Calculated properties

cubic Fe2GaTi(110) surface [Fm-3m] by r2SCAN meta-GGA -> work function φ 4.35 eV
monoclinic S2Se2SnZr [Cm] by r2SCANh -> theoretical Eg (direct) 0.738 eV
rhombohedral CuK2S8U3 [R3m] by HSE06 hybrid DFT -> theoretical Eg (direct) 0.26 eV
cubic Cu2PdPt [Fm-3m] by r2SCAN meta-GGA -> volume 13.3 Å3/atom
AgAs2 [P21/c], holes by r2SCAN + SOC (remark: The undoped crystal's own electrons and holes change the coefficient by 10 μV/K or more up to 10¹⁸ per cm³ at 600 K and up to 10¹⁹ at 900 K, and the second set's often at heavier doping and lower temperature too. Those values, of which some even have their sign reversed, hang on the gap, and on giving electrons and holes the same relaxation time. r2SCAN usually makes a gap too narrow. HSE06 gives these bands a gap of 0.95 eV) -> Seebeck coefficient α for a doping density of 1e+18/cm³ at 900 K -54 μV/K, Seebeck coefficient α for a doping density of 1e+19/cm³ at 900 K 313 μV/K, Seebeck coefficient α for a doping density of 1e+20/cm³ at 900 K 297 μV/K, Seebeck coefficient α for a doping density of 1e+21/cm³ at 900 K 130 μV/K
wurtz-kesterite Ag2S4SiZn, Fe_Zn defect by DD-RSH-CAM -> transition level ε(+1/0) measured from the VBM 0.65 eV, transition level ε(+1/0) measured down from the CBM 2.89 eV
triclinic C15H11IO2S [P-1] by r2SCAN+rVV10 -> electron density-of-states effective mass 3.7 mₑ, conduction-band effective DOS at 300 K 1.8e+20 cm⁻³, ΔE to next CB 0.17 eV, mh* 3.8 mₑ, hole DOS mass mdh 5.6 mₑ, NV (300 K) 3.4e+20 cm⁻³
α′-CoFe by r2SCAN meta-GGA -> middle principal plasma frequency normalised by the highest 1, flat-surface solar absorptance 38 %, visible light transmittance of a film 10 nm thick 26 %, plasmonic figure of merit −ε′/ε″ at 633 nm 0.04, optical reflectivity at a wavelength of 633 nm 53 %, reflectance contrast between polarisations at 633 nm 0 points
orthorhombic AcAg2BSe4 [I222] by SevenNet-0 (machine-learned potential) -> bulk modulus B0 52 GPa
ThGaAl [P-6m2] by r2SCAN meta-GGA -> reflectance dip wavelength 480 nm, reflectance at the dip 51 %
orthorhombic Al2HfN2Zr5 [Amm2] by GGA-PBEsol -> N(E) within ~0.4 eV of EF 0.599 states/eV per atom, Voigt–Reuss–Hill shear modulus 94.26 GPa, Young's modulus (Voigt–Reuss–Hill average) 232.8 GPa, highest Γ-point phonon frequency of the simulation cell 532.9 1/cm, mixing enthalpy with respect to Cmcm Hf3AlN and Cmcm Zr3AlN 0.375 meV/atom, Hill-averaged Poisson ratio 0.235
FeIr6Zn [P4/mmm] by r2SCAN meta-GGA -> mean atoms-in-molecules (AIM) basin volume for Fe 8.9 Å3, mean atoms-in-molecules (AIM) basin volume for Ir 15.5 Å3, mean atoms-in-molecules (AIM) basin volume for Zn 9.2 Å3
GaNbO4 [I-4], electrons by HSE06 + SOC -> maximum PF/τ at 600 K 18 ×10¹⁰ W/(m K² s), maximum PF/τ at 900 K 22 ×10¹⁰ W/(m K² s)
monoclinic BaO9Ru3 [P2_1/m] by HSE06 hybrid DFT -> theoretical band gap 0.25 eV
monoclinic LaLiMg11 [C2/m] by r2SCAN meta-GGA -> unscreened plasma energy of the conduction electrons 3.80 eV, lowest of the three principal unscreened plasma energies 3.03 eV, lowest plasmon energy ħω_pl 10.61 eV, plasmonic figure of merit −ε′/ε″ at 633 nm 1.2, solar absorptance αs (opaque) 24 %, visible light transmittance of a 10 nm film 24 %
tetragonal AlCCoFe2 [P4/mmm] by r2SCAN meta-GGA -> interband ε2 at 0.5 eV 51, interband ε2 at 0.75 eV 27, interband ε2 at 1 eV 20, interband ε2 at 1.25 eV 21, interband ε2 at 1.5 eV 21, interband ε2 at 2 eV 13